When monoclinic Cs2Ge3S8Zn in P21/c, no. 14 is calculated with r2SCAN (remark: it relaxed far from the starting structure), the unit-cell volume is 1613 Å³ and the number of atoms in the cell is 56.